First-principles data

DD-RSH-CAM predicts that Al on Mg's site in BaMg5Bi4 (space group P-3m1) (site 2d at 1/3 2/3 0.2) has an ε(1+/0) − E_v of 0.56 eV and an E_c − ε(1+/0) of 0.00 eV.

r²SCAN gives Be₂GeSiP₄ (space group I4̄) (at a temperature of 600 K) a cutoff frequency for 50% of the phonon heat transport of 70 cm^-1 and a cutoff frequency for 90% of the phonon heat transport of 177 cm^-1.

r2SCAN+rVV10 predicts that Cmcm FeAl6(111) on I41/amd TaBO4(110) (remark: this method failed a lab check: work of separation) has a separation work of 1.29 J/m².

MACE-MPA-0 (machine-learned potential) gives a neutral Pd vacancy (next to 3 Co and 9 Pd) in Co2Pd3 (space group R-3m) (35-atom cell, Pd-rich) a formation energy of 1.33 eV.

r²SCAN gives Zr₂CoGa₃ (space group P6₃/mmc) a calculated VBM–CBM gap of 0.00 eV.

r²SCAN gives a crystalline OsW/Al₂O₃ gate stack, with 4.5 interfacial O atoms per nm² (remark: a learned potential made the glass; this method failed its lab check) an effective metal work function of 4.933 eV.

GGA-PBEsol predicts that LuScTi₄Co₆ (space group I4/mmm) (at 7.5 GPa) has a lowest ω_opt(Γ) (< 0 if imaginary) of 87.01 cm^-1.

r2SCAN+rVV10 predicts that KCdGeBr5 (space group C2/c) has an E_hull of 67 meV/atom, a cohesive energy per atom of 2.77 eV atom⁻¹ and a D_calc of 3.90 g cm⁻³.

HSE gives Cs3CuF6 (space group C2/m) a calculated VBM–CBM gap of 4.22 eV.

r²SCAN predicts that UO₂(H₃PO₂)(H₂PO₂)₂ (space group P2₁2₁2₁) has a 11 component of the elastic stiffness tensor in Voigt notation of 29.5 GPa, a 12 component of the elastic stiffness tensor in Voigt notation of 5.6 GPa, a 13 component of the elastic stiffness tensor in Voigt notation of 4.2 GPa, a 22 component of the elastic stiffness tensor in Voigt notation of 37.1 GPa, a 23 component of the elastic stiffness tensor in Voigt notation of 16.0 GPa and a 33 component of the elastic stiffness tensor in Voigt notation of 32.2 GPa.

r2SCAN+rVV10 predicts that As2Po2Te (space group R-3m) has a formation energy from the elements of 0.05 eV atom⁻¹.

r2SCAN+rVV10 predicts that C₆H₁₈I₆N₂Pb (space group P2₁/c) has a 46 component of the elastic stiffness tensor in Voigt notation of -0.5 GPa.

r²SCAN gives a crystalline HfYN₂/HfO₂ gate stack, with 2 interfacial O atoms per nm² (remark: a learned potential made the glass; this method failed its lab check) an effective metal work function of 3.679 eV.

r2SCAN+rVV10 predicts that amorphous yttrium silicon oxynitride (Y₀.₈₃Si₀.₁₇O₀.₇₄₄N₀.₅₆₁) (remark: a learned potential made the glass) has a constant-volume specific heat (harmonic approximation, 100 K) of 0.189 J/g·K, a constant-volume specific heat (harmonic approximation, 150 K) of 0.286 J/g·K, a constant-volume specific heat (harmonic approximation, 200 K) of 0.358 J/g·K, a constant-volume specific heat (harmonic approximation, 250 K) of 0.410 J/g·K, a constant-volume specific heat (harmonic approximation, 300 K) of 0.448 J/g·K and a constant-volume specific heat (harmonic approximation, 400 K) of 0.496 J/g·K.

r2SCAN+rVV10 gives Bi2Te2S on ZrS3 a binding energy per unit area of 15.13 meV Å⁻² and a vdW gap width of 3.533 Å.

LDA gives Bi substituting for Te (site 2 of 3) in a sheet of Hf2TaS3Te3 (1 in 9) an electronic density of states near the Fermi level (within about 0.4 eV) of 0.415 states/eV per atom.